Simulation summary

Within r²SCAN+U shifted to the HSE06 gap, CeTaV2O6 [R3] is found to have a n_∞ of 2.20, an electronic dielectric constant of 4.84, a refractive index at 589 nm of 2.31, a Δn(λ → ∞) of 0.060, a birefringence at 589 nm of 0.073 and an Abbe number of 12. Within r²SCAN, Co3Ni2Pt [C2] is found to have an average volume per atom of 12 Å³ per atom. monoclinic Sr3Cu2Au4 [#12] was studied in r²SCAN, where its theoretical energy band gap equals 0.0 eV. tetragonal K2SrCeF8 [#119] was studied in r²SCAN, where its n(F 2p) per atom summed over filled states equals 5.6 and its mean energy of the filled fluorine 2p states measured from the valence band edge equals -1.06 eV. Within r²SCAN, monoclinic Cu2Ag5Au4 [#10] is found to have a PDOS(E_F) of copper 3d orbitals per eV per atom of Cu of 0.087, a PDOS(E_F) of silver 4d orbitals per eV per atom of Ag of 0.037 and a PDOS(E_F) of gold 5d orbitals per eV per atom of Au of 0.077. Within HSE06, a pair made of a substitutional magnesium impurity at the zinc site and a substitutional tin impurity at the gallium site in monoclinic indium gallium zinc oxide [#10] (atomically ordered alloy) is found to have an E_b (positive if bound) for (Mg_{Zn}–Sn_{Ga})[+] formed from Mg_{Zn}[0] + Sn_{Ga}[+] of -0.01 eV. orthorhombic Tm2Au [#62] was studied in r²SCAN, where its average Bader volume per Tm atom equals 18.3 Å3 and its average Bader volume per Au atom equals 37.6 Å3. orthorhombic CuAlSeS [#24] was studied in HSE06, where its theoretical energy band gap equals 2.7 eV. Within HSE06+D3, PNBrCl [Cm] (2 + 2 superlattice) is found to have a ρ_calc of 2.470 g cm⁻³, an avg. NN distance r_NN of 1.824 Å, a lattice parameter along the a axis of 7.069 Å, a lattice constant b of 12.41 Å, a c-axis length of 9.832 Å and a conventional unit-cell parameter β of 90.14 degrees. face-centered cubic argon (+1.6% (111) biaxial strain) was studied in GLLB-SC (remark: doubtful), where its hole effective mass (harmonic mean over directions) equals 4.832 m₀. Within r²SCAN+rVV10, C12H8CoN8 [P-1] is found to have a principal EFG component V_zz at the Co site of 11.5 ×10²¹ V/m², an EFG asymmetry parameter η at the Co site of 0.14, a modulus of the cobalt nuclear quadrupole coupling e²Qq/h of 117 MHz and a highest nuclear quadrupole resonance frequency of cobalt of 24.9 MHz. Li2MgGa4Te8 [P1] was studied in r²SCAN, where its compression modulus equals 29 GPa. Within PBEsol, rhombohedral BaRhZn2 [#166] is found to have an E_form of -0.3 eV/atom. cubic Mo3CoPtN [#198] was studied in r²SCAN, where its modulus of the cobalt nuclear quadrupole coupling e²Qq/h equals 8.44 MHz, its highest nuclear quadrupole resonance frequency of cobalt equals 1.81 MHz, its principal EFG component V_zz at the N site equals 0.34 ×10²¹ V/m², its EFG asymmetry parameter η at the N site equals 0.00, its modulus of the nitrogen nuclear quadrupole coupling e²Qq/h equals 0.167 MHz and its highest nuclear quadrupole resonance frequency of nitrogen equals 0.125 MHz. monoclinic AgMo2AsS3 [#6] was studied in HSE06, where its theoretical energy band gap equals 1.4 eV. TiP-type HfAs [#194] was studied in r²SCAN, where its vibrational Helmholtz free energy at 50 K equals 29 meV/atom, its vibrational Helmholtz free energy at 100 K equals 24 meV/atom, its vibrational Helmholtz free energy at 200 K equals 4 meV/atom, its vibrational Helmholtz free energy at 298 K equals -27 meV/atom, its vibrational Helmholtz free energy at 600 K equals -167 meV/atom and its vibrational Helmholtz free energy at 1000 K equals -412 meV/atom. Within r²SCAN+U, KMoO(PO4)Cl [P4/nmm] is found to have a modulus of the molybdenum nuclear quadrupole coupling e²Qq/h of 4.55 MHz, a highest nuclear quadrupole resonance frequency of molybdenum of 1.37 MHz, a principal EFG component V_zz at the P site of 0.81 ×10²¹ V/m², an EFG asymmetry parameter η at the P site of 0.01, a principal EFG component V_zz at the Cl site of 3.48 ×10²¹ V/m² and an EFG asymmetry parameter η at the Cl site of 0.00. triclinic C11H5AuCl2F5N [#2] was studied in r²SCAN+rVV10 shifted to the HSE06 gap, where its real part of the refractive index at 589 nm with the electric field 50° off the a axis equals 1.64, its refractive index approximately perpendicular to (001) at a wavelength of 589 nm equals 1.92 and its refractive index at 589 nm in a direction 23° from the b axis equals 1.96. Within r²SCAN+rVV10 with HSE06 band edges, In on Cd's site in MgCd4Te5 [R3m] (site 3a at 0 0 0.2, in the growth that favours it most) (remark: further charges may be stable) is found to have a midgap formation energy of 0.04 eV. Within Boltzmann equation in PET-OMat, on a structure that the potential relaxed and DFT didn't, monoclinic Ba2V3O9 [#4] (temperature: 300) is found to have an average phonon linewidth-to-frequency ratio at 300 K from the Boltzmann transport equation with a machine-learned interatomic potential of 4.85 %, a coherence fraction κ_C/κ_L at 300 K (MLIP, BTE) of 41.80 %, a fractional four-phonon scattering rate Γ_4/Γ_tot of heat-carrying phonons at 300 K from the Boltzmann transport equation (BTE) using an ML interatomic potential of 13.5 % and a κ-weighted median phonon MFP (MLIP, BTE, 300 K) of 4.4 nm. Hole-type charge carriers in orthorhombic Sc2GeS4 [#62] was studied in HSE06 + spin-orbit coupling, where its thermoelectric power at 900 K and a carrier density of 1e+18 cm⁻³ equals 607 μV/K, its thermoelectric power at 900 K and a carrier density of 1e+19 cm⁻³ equals 410 μV/K, its thermoelectric power at 900 K and a carrier density of 1e+20 cm⁻³ equals 225 μV/K and its thermoelectric power at 900 K and a carrier density of 1e+21 cm⁻³ equals 96 μV/K. tetragonal rhodium orthovanadate [#109] was studied in HSE06, where its theoretical energy band gap equals 1.4 eV. Within r²SCAN, tetragonal Mn2RuIr9 [#123] is found to have a ρλ figure of merit along the worst transport axis of 19.0 ×10⁻¹⁶ Ω m². Within r²SCAN, monoclinic Hf4MnCuP2 [#6] is found to have an average volume per atom of 17 Å³ per atom. orthorhombic RhCu5Al6 [#65] was studied in r²SCAN, where its interband part of Im ε(ω) at a photon energy of 3 eV equals 16 and its interband part of Im ε(ω) at a photon energy of 5 eV equals 6.9. Within r²SCAN, holmium orthoaluminate perovskite is found to have a Fröhlich α (electrons) of 3.38, an electron polaron binding energy E_p of 276 meV, a hole Fröhlich coupling constant of 3.98, a binding energy of the hole polaron of 329 meV and a polaron-renormalised hole mass of 6.8 m₀. Within r²SCAN+rVV10, orthorhombic Ca5Ge2Te2 [#64] is found to have an average Bader volume per Ca atom of 15.1 Å3, an average Bader volume per Ge atom of 39.3 Å3 and an average Bader volume per Te atom of 47.9 Å3. A substitutional silicon impurity at the antimony site in orthorhombic Ag3SbSe4 [#31] was studied in HSE06, where its acceptor ionization energy (−/0) equals 0.05 eV and its charge-state transition level (−/0) under the CBM equals 0.83 eV. Within HSE06, interstitial sulfur (S_{i}) diffusion in α-quartz germanium(IV) oxide (net charge 0) (remark: this method missed its lab check) is found to have a diffusion barrier along [0 0 1] of 1.08 eV. Within r²SCAN+rVV10 shifted to the HSE06 gap, triclinic Rb2Ag2ZrSeS3 [#1] is found to have a direct absorption onset at α = 1 μm⁻¹ of 3.33 eV, a theoretical onset–gap separation (E_onset − E_gap) of 0.48 eV, a direct absorption onset at α = 10 μm⁻¹ of 3.71 eV, a direct-transition absorption coefficient α(589 nm) of 0.00 per μm and an ideal solar cell efficiency for a 0.5 μm thick absorber with direct absorption only of 1.7 %. Within AMSET (on r²SCAN's bands), MgAl2S4 [Fd-3m] (wavelength: 248, thickness: 2000, diameter: 50, bias: 3, gap: HSE06, bands: semilocal) is found to have a μ_e in the photodiode of 132.4 cm²/Vs and a hole drift mobility in the photodiode of 21.4 cm²/Vs. monoclinic EuGe2VO7 [#5] was studied in r²SCAN+U, where its plasma energy equals 0.36 eV, its root-mean-square Fermi velocity equals 0.58 ×10⁵ m/s, its ρ_0λ product equals 232 ×10⁻¹⁶ Ω m², its lowest plasma frequency ω_p equals 0.22 eV, its ω_p,max equals 0.51 eV and its ρλ along the most favorable axis equals 126 ×10⁻¹⁶ Ω m².